compound	symmetry	theory	result	measured
CsCoCl4	C2/c	r2SCAN+rVV10	density 3.22 g/cm³; energy above competing phases 73 meV/atom; cohesive energy 3.23 eV/atom	-
LaO6SrTaZn	F-43m, No. 216	r2SCAN meta-GGA	density 7.40 g/cm³; energy above competing phases 76 meV/atom; cohesive energy 6.25 eV/atom	-
ZnSnAs2P12	Pnma	DFT (PBEsol)	density 3.71 g/cm³	-
GaInSbSe2	R-3m, No. 166	r2SCAN+rVV10	density 5.35 g/cm³; cohesive energy 3.26 eV/atom	-
lead bromide iodide	R-3m, No. 166	r2SCAN+rVV10	density 5.92 g/cm³; cohesive energy 2.89 eV/atom	-
MnO7V2	P21/m, No. 11	r2SCAN+U	density 3.92 g/cm³; energy above competing phases 69 meV/atom	-
C-type AlP3O9	Cc	r2SCAN+rVV10	density 2.99 g/cm³; energy above competing phases -93 meV/atom; cohesive energy 5.67 eV/atom	density = 2.9 g/cm³ (monoclinic, single crystal, direct density measurement)
Zn2P2Se6	R-3	vdW-DF3-opt2	density 4.90 g/cm³; energy above competing phases 14 meV/atom	-
Cl4CuGa	P-42c, No. 112	r2SCAN meta-GGA	density 1.41 g/cm³; energy above competing phases 42 meV/atom; cohesive energy 3.06 eV/atom	-
H2Li2NaP	Pmc21, No. 26	r2SCAN+rVV10	density 1.50 g/cm³; cohesive energy 2.56 eV/atom	-
As	P-3m1	r2SCAN+rVV10	density 6.23 g/cm³; energy above competing phases 224 meV/atom; cohesive energy 2.84 eV/atom; states at Fermi level 0.44 per eV per atom	As (R-3m): cohesive energy = 303 kJ/mol (atomisation enthalpy); As (grey, trigonal, R-3m): density = 5.73 g/cm³ (298 K)
B2Ba4N4O	Cmce, No. 64	r2SCAN meta-GGA	density 5.06 g/cm³; energy above competing phases -2 meV/atom; cohesive energy 5.37 eV/atom	B2Ba4N4O (orthorhombic): density = 5.081 g/cm³ (calculated from X-ray cell)
AuFr3Sn4	P-4m2, No. 115	r2SCAN meta-GGA	density 5.97 g/cm³; energy above competing phases 43 meV/atom	-
GaMn2Ni	Pmma, No. 51	r2SCAN+rVV10	density 7.64 g/cm³; cohesive energy 3.91 eV/atom; states at Fermi level 0.48 per eV per atom	-
Li2Mn3CuP3	Pmmn	r2SCAN meta-GGA	density 3.98 g/cm³; energy above competing phases 14 meV/atom; cohesive energy 3.61 eV/atom	-
Ir3NZr5	P4/mmm, No. 123	r2SCAN meta-GGA	density 11.24 g/cm³; energy above competing phases 120 meV/atom; cohesive energy 7.10 eV/atom; states at Fermi level 0.56 per eV per atom	-
CoTi	Pm-3m, No. 221	DFT (PBEsol)	density 6.98 g/cm³; states at Fermi level 1.06 per eV per atom	-
BiRbTe2	R-3m, No. 166	DFT (PBE)	density 5.71 g/cm³; energy above competing phases -52 meV/atom; cohesive energy 2.65 eV/atom	-
BaBiCuS3	Cmcm	r2SCAN meta-GGA	density 5.81 g/cm³; energy above competing phases -8 meV/atom; cohesive energy 3.94 eV/atom	-
CsGaBr3	Fm-3m	r2SCAN+rVV10	density 4.53 g/cm³; energy above competing phases 91 meV/atom; cohesive energy 2.98 eV/atom	-
ordered GeSe0.75S0.25	Pm, No. 6	r2SCAN+rVV10	density 5.04 g/cm³; energy above competing phases 31 meV/atom; cohesive energy 3.65 eV/atom	-
CaNa2Pt	Cmcm, No. 63	r2SCAN meta-GGA	density 3.88 g/cm³; energy above competing phases 59 meV/atom; cohesive energy 2.91 eV/atom; states at Fermi level 0.34 per eV per atom	-
Cs2H6NaY	Fm-3m, No. 225	r2SCAN+rVV10	density 3.31 g/cm³; energy above competing phases 69 meV/atom; cohesive energy 2.51 eV/atom	-
ordered Rb0.5Li0.5Cl	P3121, No. 152	r2SCAN meta-GGA	density 2.30 g/cm³; energy above competing phases 10 meV/atom; cohesive energy 3.38 eV/atom	-